Computed values

crystal, space group, functional, result
Ga4N3As, P3m1, SCAN, cell volume V 112.0 Å³; number of atoms in the cell 8
chalcopyrite CaGeN2, -, HSE06, volume of the conventional unit cell 210.4 Å³; number of formula units Z 4; volume per atom 13.15 Å³
AgPdZr, P63/mmc, MACE-MPA-0 (machine-learned potential), volume of the unit cell (Z = 2) 111.3 Å³
Sn3CaTe4, Pm-3m, PBEsol, volume of the unit cell 248.6 Å³; number of formula units Z 1
Th2Pa2SnN4Te, P4/mmm, r²SCAN, unit cell volume 206.3 Å³; number of atoms in the cell 10; volume per atom 20.63 Å³
Y2Cu15Al2, R-3m, r²SCAN, "conventional cell volume (hexagonal axes, 57 atoms) 781.5 Å³; volume per atom 13.71 Å³"
BeB2Se4, I-4, r²SCAN, unit cell volume (Z = 2) 238.8 Å³
L12-ordered Pt3Cr, -, r²SCAN, cell volume V (4 atoms) 59.60 Å³
GaAlSb2, P-4m2, PBEsol, cell volume V 115.8 Å³; number of atoms in the cell 4
CuHgZnGaSeS3, P1, r²SCAN, cell volume V 170.0 Å³; number of atoms in the cell 8; volume per atom 21.25 Å³
RbK3In2Cl6, C2/m, r²SCAN+rVV10, conventional cell volume 757.4 Å³; number of formula units Z 2
TiLuSiH, P4/nmm, r²SCAN, cell volume V 118.4 Å³; number of formula units Z 2
Bi2Ag2SeS3, Imm2, r²SCAN, unit-cell volume 372.0 Å³; number of atoms in the cell 16; volume per atom 23.25 Å³
Zn4KAs2P, P4/mmm, r²SCAN+rVV10, unit cell volume 164.8 Å³; number of formula units Z 1
Hg3Zn5S7Se, P3m1, PET-MAD-S 1.6 (machine-learned potential), volume of the conventional unit cell 356.3 Å³; number of formula units Z 1
MoHfO5, I4mm, PBE, unit cell volume (14 atoms) 268.4 Å³
Nb2ZrSi2, P4/mbm, r²SCAN+SOC, conventional cell volume (Z = 2) 166.7 Å³
HfAl2Ge, I4/mmm, r²SCAN, unit cell volume 135.1 Å³; number of atoms in the cell 8; volume per atom 16.89 Å³
SnPb5S4Se2, P1, PET-OMat-S (machine-learned potential), cell volume V 332.8 Å³; number of formula units Z 1
InY2NaS4, R-3m, r²SCAN, "volume of the conventional unit cell (hexagonal axes, Z = 3) 580.8 Å³; volume per atom 24.20 Å³"
Mo2Si, I4/mcm, r²SCAN, unit-cell volume 173.5 Å³; number of atoms in the cell 12
LaPdGe2Si, I4mm, r²SCAN+D3(BJ)-ATM, unit cell volume 193.4 Å³; number of atoms in the cell 10
InSc3N4, C2/c, MACE-MPA-0 (machine-learned potential), volume of the conventional unit cell 376.7 Å³; number of formula units Z 4; volume per atom 11.77 Å³
WZr2Se7, P1, r²SCAN+rVV10, volume of the unit cell 1956 Å³; number of atoms in the cell 80; volume per atom 24.45 Å³